| Crystal | Symmetry | Method | Volume of the conventional unit cell (8 atoms) [Å³] |
|---|---|---|---|
| InAl3P3Sb | P3m1 | HSE06 | 190.5 |